1. Mo2B3 (space group Cmcm): r2SCAN meta-GGA occupation n_4d per Mo atom 5.1, centre of gravity of the occupied Mo 4d states with respect to the Fermi energy -4.12 eV, occupation n_2p per B atom 2.4, centre of gravity of the occupied B 2p states with respect to the Fermi energy -6.30 eV
2. CaYbAsBr (space group R3m): r2SCAN+rVV10 C_abs/V of a small sphere in water (400–700 nm) 6.8 μm²/μm³, C_abs/V of a small sphere in water (700–1350 nm) 4.6 μm²/μm³
3. CaZnSn3O8 (space group P6_3mc): r2SCAN meta-GGA ρ_calc 5.68 g/cm³, E_hull (compound itself excluded from the hull) 82 meV per atom, atomisation energy per atom 4.77 eV per atom
4. ilmenite-type ZnTiO3: r2SCAN meta-GGA min. optical phonon freq. at Γ (imag. as negative) 138.1 cm-1, average lattice thermal conductivity at 300 K 6.484 W m⁻¹ K⁻¹, 300 K lattice thermal conductivity (LTC) transverse to the c axis 6.845 W m⁻¹ K⁻¹, lattice thermal conductivity κ_L along c at 300 K 5.761 W m⁻¹ K⁻¹, orientation-averaged phonon thermal conductivity at 300 K for isotopically pure material 6.542 W m⁻¹ K⁻¹
5. InSb3SeTe5 (space group R3m): rVV10 average volume per atom 32.7 Å^3/atom
6. Pd12Cu6Sb (space group R-3): r2SCAN meta-GGA magnitude of the Sb quadrupole coupling constant 40.6 MHz, Sb NQR frequency ν_NQR (highest line) 12.2 MHz
7. SrZn5Bi4 (space group P-3m1): SevenNet-l3i5 (machine-learned potential) (remark: without LO-TO splitting) top zone-centre optical mode 133 cm-1
8. half-Heusler LiZnP, ε_biax = -1% in the (111) plane: HSE06 hybrid DFT theoretical E_gap 1.89 eV [lab value: unstrained LiZnP (half-Heusler, F-43m): band gap = 2.04 eV]
9. In7As2Bi5 (space group R3m): r2SCAN+D3(BJ)-ATM theoretical E_gap 0.00 eV
10. Cs2UO2Br4 (space group P21/c): r2SCAN with spin–orbit coupling (remark: The holes are so heavy that they may hop rather than move in bands, which the calculation assumes) S (undoped, second-best conducting axis, 900 K) 1026 μV K⁻¹, Seebeck coeff. (intrinsic, 3rd most conductive direction, 900 K) 1042 μV K⁻¹
11. Pd2Te3 (space group R-3m): r2SCAN+rVV10 ε_1 at 633 nm -23, optical dielectric constant (imaginary part, 633 nm) 16
12. CoNi3Ge2 (space group P3m1): PBEsol+DMFT max. long-lived d moment (PM state) 0.331 μB, max. instantaneous d moment 1.444 μB, quasiparticle mass enhancement 1.437
13. Ca2VO3 (space group Immm), +1.6% [010] uniaxial strain, lateral dimensions fixed: r2SCAN meta-GGA magnetization M 0.00 μB per atom
14. Y5Co (space group C2/m): r2SCAN meta-GGA bulk modulus B 42.5 GPa
15. Au5CuBi4 (space group I4): DFT (PBEsol) incompressibility 95 GPa
16. MgHgZn2S4 (102) surface (space group I-4): r2SCAN meta-GGA surface energy 0.49 J m-2
17. cubic GaP(110) covered by hexagonal C(0001): r2SCAN+rVV10 (remark: this method failed a lab check: work of separation) interface separation energy 0.26 J m-2
18. Ge2ON2 (space group Cmc2_1): r2SCAN with spin–orbit coupling SOC-induced valence-band spin splitting 0.00 meV, spin-splitting energy ΔE (CB) 0.00 meV
19. Nb3WCrSiB2 (space group Fmm2): DFT-LDA incompressibility 274 GPa
20. Na5Nd4Si4O16F (space group I-4): r2SCAN meta-GGA Na-projected mean phonon frequency 150 cm-1, Nd-projected mean phonon frequency 151 cm-1, Si-projected mean phonon frequency 594 cm-1, O-projected mean phonon frequency 457 cm-1, F-projected mean phonon frequency 242 cm-1
21. Sc4Pt2Cu3 (space group P-3m1): r2SCAN meta-GGA (remark: metallic, and in good metals electrons carry most of the heat) bulk-to-shear modulus ratio 3.83, longitudinal wave speed c_L 4.16 km/s, sound velocity v_T (shear mode) 1.83 km/s, average sound velocity 2.07 km/s, Debye temperature (Θ_D) 239 K, κ_L,min 0.66 W m⁻¹ K⁻¹
22. YCmZr2O7 (space group Imma): r2SCAN meta-GGA Zr–O nearest-neighbor distance 2.08 Å, Y–O nearest-neighbor distance 2.25 Å, Cm–O nearest-neighbor distance 2.34 Å
23. H3PO4 (space group P21/c): r2SCAN+D4 unit cell dimension a 5.673 Å, lattice parameter b 4.761 Å, unit-cell edge length c 11.424 Å, β angle 94.95 °
24. LiGaGeO4 (space group R3), H interstitial: r2SCAN, against HSE06's band edges donor level below the CBM 0.89 eV, E_A − E_V 4.36 eV, trap depth of the deepest defect level, relative to the nearest band edge 0.89 eV, defect formation energy of the +1 hydrogen interstitial at the valence band edge with respect to gaseous H2 -2.36 eV